First-principles data

In3NSb2 (space group P3m1) | r2SCAN+SOC | unit cell volume: 168.4 Å³ | number of atoms in the cell: 6
magnesium cyanamide (MgCN2) (space group P6_3/mmc) | DFT-LDA | unit cell volume: 83.47 Å³ | number of atoms in the cell: 8
HfSeS (space group P3m1) | r2SCAN+rVV10 | unit cell volume: 71.37 Å³ | number of atoms in the cell: 3
Ru2ZnB (space group Cmcm) | r2SCAN meta-GGA | unit cell volume: 188.0 Å³ | number of formula units Z: 4